DFT results

orthorhombic AlScN2 in Pmc2_1, nitrogen 1s core state / HSE06 / BE relative to the VBM 393.50 eV
ZnRuTeO6 in P42nm / r²SCAN / E(VB) − E(VB−1) in the spin channel of the valence-band maximum 0.22 eV